Calculated properties

According to optB88-vdW, IrSr3 (P6_322) has a computed E_g of 0.00 eV.

At the r²SCAN+rVV10 level, the tetragonal AlGaAs2(112) [zincblende (110)]/chalcopyrite MgGeAs2(110) interface shows a work of separation W_sep of 1.67 J/m², a shortest cross-interface distance d_min of 2.41 Å and a potential energy step across the interfacial dipole layer of 0.22 eV.

According to HSE, FeLi3Nb3Os2Sn3 (Imm2) has an average distance from Os to its 8 nearest neighbors of 2.724 Å.

At the r²SCAN + spin-orbit coupling level, MnNiSc (Imma) shows a spin magnetization of 0.78 T.

At the r²SCAN+rVV10 level, BaZnTiSe4 (P4/nbm) (at 600 K) shows a third-order force as a percentage of the second-order force for classical thermal displacements of 26, a 4ph percentage of the scattering rate of heat-carrying modes of 14 and a percentage of κ_lat carried by phonon coherences of 15.

At the GGA-PBEsol level, Cd3Ni2 (P-3m1) shows a softest optical mode frequency at q = 0 (negative if unstable) of 92.39 1/cm.

According to GGA-PBEsol, Cr8TiV3 (P-4m2) has an average DOS within approximately ±0.4 eV of the Fermi level of 1.082 states/eV per atom.

At the r²SCAN+rVV10 level, CuPS4Sr (I-4) shows a magnitude of C_Q(S) of 31.1 MHz and a highest NQR transition frequency for S of 15.6 MHz.

According to r²SCAN, Li2SeSnSrTe3 (Cm) (remark: doubtful) has an ε_s of 11.9.

According to r²SCAN, GaLa2Pt4Zn3 (P-4m2) has a modulus of elasticity in shear of 22.8 GPa, a Young's modulus of 64.4 GPa, a Poisson's ratio of 0.41, a crystallographic density D_x of 11.4 g/cm3, a B of 121 GPa and a universal anisotropy index (5G_V/G_R + K_V/K_R − 6) of 0.55.

At the HSE06 + spin-orbit coupling level, the interface of Si1−xGex (x = 0.4375) with Si1−xGex (x = 0.96875) on Si0.25Ge0.75(001) shows a CBO (Si0.03125Ge0.96875 relative to Si0.5625Ge0.4375) of 0.357 eV, a VBO (Si0.5625Ge0.4375 relative to Si0.03125Ge0.96875) of -0.416 eV, a computed band gap of Si0.5625Ge0.4375 of 0.798 eV and a computed band gap of Si0.03125Ge0.96875 of 0.739 eV.

According to HISS, CIrNPtSr2 (F222) has an average DOS within approximately ±0.4 eV of the Fermi level of 0.215 states/eV per atom.

According to r²SCAN, MgPd12Sc3 (P4/mmm) has a C_abs/V of a small sphere in water (400–700 nm) of 10 μm²/μm³ and a C_abs/V of a small sphere in water (700–1350 nm) of 7.2 μm²/μm³.

At the r²SCAN level, Eu2NaO3 (Immm) shows a magnetic moment of 2.17 μ_B/atom.

At the r²SCAN+rVV10 level, C16H16N2O2S (P-1) shows an electron density-of-states effective mass of 5.1 m₀, an electron effective density of states (Nc) at room temperature of 2.9e+20 cm⁻³, an energy distance from the lowest conduction band to the next of 0.14 eV, a valence-band hole effective mass of 5.8 m₀, a hole density-of-states effective mass of 6.6 m₀ and an effective DOS N_v (T = 300 K) of 4.2e+20 cm⁻³.

According to r²SCAN, Li3N3SrV (R-3) has an electric field gradient V_zz at Li of -0.147 ×10²¹ V/m², an EFG asymmetry parameter η at the Li site of 0.64, a magnitude of C_Q(Li) of 0.142 MHz, a highest NQR transition frequency for Li of 0.076 MHz, an electric field gradient V_zz at Sr of -5.38 ×10²¹ V/m² and an EFG asymmetry parameter η at the Sr site of 0.00.